{"compound": "CrSe3", "space_group": "P21/c", "method": "r2SCAN+rVV10", "energy above hull [meV/atom]": 4, "cohesive energy [eV/atom]": 3.48, "density [g/cm³]": 5.40}
{"compound": "Ga2O3", "space_group": "Ia-3", "method": "DFT-r2SCAN", "energy above hull [meV/atom]": 34, "cohesive energy [eV/atom]": 4.89, "density [g/cm³]": 6.26, "measured": "Ga2O3 (C2/m): cohesive energy = 4.94 eV per atom (heats of formation); Ga2O3 (α, R-3c): density = 6.44 g/cm³ (X-ray density)"}
{"compound": "F6GaRb3", "space_group": "P21/c, no. 14", "method": "DFT-r2SCAN", "energy above hull [meV/atom]": 7, "cohesive energy [eV/atom]": 4.08, "density [g/cm³]": 4.04}
{"compound": "Ag2Br8CsNb", "space_group": "P-1, no. 2", "method": "r2SCAN+rVV10", "energy above hull [meV/atom]": 79, "cohesive energy [eV/atom]": 3.10, "density [g/cm³]": 4.49}
{"compound": "GeO6SrTe", "space_group": "P-31c, no. 163", "method": "DFT-r2SCAN", "energy above hull [meV/atom]": 0.0, "cohesive energy [eV/atom]": 4.75, "density [g/cm³]": 5.24, "formation energy with spin-orbit coupling [eV/atom]": -1.965}
{"compound": "CFO3Tl3", "space_group": "P63/m, no. 176", "method": "DFT-r2SCAN", "energy above hull [meV/atom]": 6, "cohesive energy [eV/atom]": 4.29, "density [g/cm³]": 7.82, "formation energy with spin-orbit coupling [eV/atom]": -1.320}
{"compound": "Fr2GeAs2", "space_group": "Ibam", "method": "r2SCAN+rVV10", "energy above hull [meV/atom]": 0.0, "density [g/cm³]": 5.89, "formation energy with spin-orbit coupling [eV/atom]": -0.520}
{"compound": "N2H4·H2O", "space_group": "P3121, no. 152", "method": "r2SCAN+rVV10", "energy above hull [meV/atom]": 141, "cohesive energy [eV/atom]": 3.38, "density [g/cm³]": 1.19}